Simulation summary

GaNi<sub>3</sub>Mn<sub>2</sub> [No. 164]
functional: r2SCAN
net moment: 1.60 μB/atom